Calculated properties

Within r2SCAN+U, tetragonal Y2Cr2O7 (I41/a) is found to have a unit cell volume (Z = 4) of 491.9 Å³.
Within DFT (PBEsol), Zr3PdZn2 (P4/mmm) is found to have a unit cell volume of 107.4 Å³, a number of formula units Z of 1 and a volume per atom of 17.89 Å³.
Within DFT-LDA, tetragonal In3Ir2Ag (P4/mmm) is found to have a cell volume V (Z = 1) of 103.3 Å³.
Ce2OS2 (Pnma) was studied in r2SCAN meta-GGA, where its unit cell volume (20 atoms) equals 451.0 Å³ and its volume per atom equals 22.55 Å³.
Within r2SCAN+rVV10, orthorhombic Gd4BiO4Br (Pmmn) is found to have a unit cell volume of 393.2 Å³ and a number of formula units Z of 2.
Within r2SCAN+rVV10, trigonal Cd4Zn (P-3m1) is found to have a volume of the conventional unit cell of 99.40 Å³, a number of atoms in the cell of 5 and a volume per atom of 19.88 Å³.
tetragonal Ba2Ag4Sn3Sb (P-4m2) was studied in r2SCAN meta-GGA, where its unit cell volume equals 270.5 Å³ and its number of formula units Z equals 1.
Within HSE06 hybrid DFT, hexagonal BaSrO2 (P63/mmc) is found to have a unit cell volume of 149.6 Å³ and a number of formula units Z of 2.
Within r2SCAN meta-GGA, trigonal Pb5CdS6 (P-3m1) is found to have a conventional cell volume of 306.0 Å³ and a number of formula units Z of 1.
monoclinic AlPtPd2 (C2/m) was studied in PET-OMAD-S (machine-learned potential), where its volume of the unit cell (8 atoms) equals 114.3 Å³.
La2Pd2Te (P4/mbm) was studied in DFT (PBEsol), where its conventional cell volume equals 239.6 Å³ and its number of atoms in the cell equals 10.
orthorhombic triiron boride was studied in SevenNet-0 (machine-learned potential), where its volume of the unit cell (16 atoms) equals 157.2 Å³ and its volume per atom equals 9.822 Å³.
α-titanium (P63/mmc) was studied in spline MEAM (force field), where its volume of the unit cell (2 atoms) equals 34.79 Å³.
orthorhombic PtNiCu2Al4 (Pmmm) was studied in PET-OMat-S (machine-learned potential), where its conventional cell volume (Z = 1) equals 106.8 Å³.
cubic lithium oxide (Pn-3m) was studied in DFT (PBEsol), where its unit cell volume (6 atoms) equals 74.31 Å³ and its volume per atom equals 12.39 Å³.
trigonal zirconium molybdate (P-3m1) was studied in MACE-MPA-0+D3(BJ) (machine-learned potential), where its conventional cell volume (Z = 1) equals 191.0 Å³.
Within PET-OMAD-S (machine-learned potential), triclinic MgZnCdSe2Te (P1) is found to have a conventional cell volume (Z = 2) of 328.7 Å³.
tetragonal Sr3ScSbSe3 (P4/mmm) was studied in r2SCAN+rVV10, where its unit cell volume (8 atoms) equals 232.3 Å³ and its volume per atom equals 29.04 Å³.
Within r2SCAN+rVV10, orthorhombic rubidium chromate (Pnma) is found to have a volume of the unit cell (28 atoms) of 501.5 Å³.
cubic HfPdAuAl (F-43m) was studied in r2SCAN meta-GGA, where its unit-cell volume (16 atoms) equals 272.0 Å³.
Within r2SCAN+rVV10, Sr2GeSe4 (Ama2) is found to have a volume of the unit cell (28 atoms) of 804.2 Å³.
Within optB88-vdW, trigonal BaCu2GeS4 (P3121) is found to have a unit-cell volume (Z = 3) of 528.5 Å³ and a volume per atom of 22.02 Å³.
tetragonal HfTi3Fe4Sb4 (I-42m) was studied in r2SCAN meta-GGA, where its unit-cell volume equals 439.4 Å³ and its number of atoms in the cell equals 24.
Within PET-MAD-S 1.6+D3(BJ) (machine-learned potential), rhombohedral In4AlP3Sb2 (R3m) is found to have a volume of the unit cell (hexagonal axes) of 830.8 Å³, a number of formula units Z of 3 and a volume per atom of 27.69 Å³.
rhombohedral iridium trioxide (R-3c) was studied in PET-OMat-S (machine-learned potential), where its cell volume (hexagonal axes) equals 268.9 Å³ and its number of atoms in the cell equals 24.
Li3Ce2MnS6 (C2/m) was studied in r2SCAN meta-GGA, where its unit cell volume (Z = 2) equals 489.1 Å³.
orthorhombic V2Pt3 (Immm) was studied in DFT (PBEsol), where its cell volume V (10 atoms) equals 140.5 Å³.
Within HSE06 hybrid DFT, trigonal Y3CuZn2 (P-3m1) is found to have a cell volume of 135.5 Å³, a number of atoms in the cell of 6 and a volume per atom of 22.59 Å³.
cubic TiCrRh2 (Fm-3m) was studied in r2SCAN meta-GGA, where its conventional cell volume equals 229.8 Å³, its number of atoms in the cell equals 16 and its volume per atom equals 14.36 Å³.
monoclinic SrCaGe2Se4 (P2/m) was studied in r2SCAN+rVV10, where its conventional cell volume equals 202.7 Å³ and its number of formula units Z equals 1.
Within WC, cubic barium fluoride is found to have a unit-cell volume of 232.0 Å³ and a number of atoms in the cell of 12.
cubic LaTa4O12 (Im-3m) was studied in r2SCAN meta-GGA, where its volume of the unit cell equals 489.6 Å³, its number of atoms in the cell equals 34 and its volume per atom equals 14.40 Å³.